First-principles data

BL CaMgP2Se6 was studied in r2SCAN+rVV10, where its normal traction–separation stiffness equals 40.3 GPa/nm, its shear stiffness equals 12.3 GPa/nm and its vertical distance between the layers' facing surface atoms equals 3.295 Å.